First-principles data

Au$_{4}$Pt$_{2}$La$_{3}$ in C2/m | r2SCAN | spectral position of the reflectivity minimum 530 nm | reflectance at the dip 38 %
Ni$_{3}$PtCo$_{2}$ in P3m1, (0001) in-plane biaxial strain of -2.4% | PBEsol+DMFT | calculated energy band gap 0.0 eV
Pt$_{4}$RhTi in C2/m | r2SCAN (remark: metallic, and in good metals electrons carry most of the heat) | B/G 2.52 | longitudinal wave velocity 4.80 km/s | transverse sound velocity 2.45 km/s | average speed of sound 2.74 km/s | Debye temperature T$_{D}$ 332 K | minimum lattice thermal conductivity 0.89 W/m-K
SnMn$_{2}$Cl$_{6}$ in P$\bar{3}$1m | r²SCAN+U+rVV10 | energy above the convex hull 22 meV per atom | mass density 3.28 g/cc | DFT+SOC formation energy -1.445 eV per atom